{"formula": "cubic GaAl3As4", "sg": "P-43m", "case": "n-type conduction", "xc": "PBEsol on HSE06 bands", "carrier drift mobility (300 K) [cm2/V·s]": 2000, "weighted mobility μ_w at 300 K [cm2/V·s]": 130, "diffusion coefficient D at 300 K [cm²/s]": 52, "carrier momentum relaxation time τ_m at T = 300 K [fs]": 190, "acoustic-mode share of the electrical resistance to the nearest 5 per cent": 0.00, "conductivity effective mass m*_c at T = 300 K [m_e]": 0.17}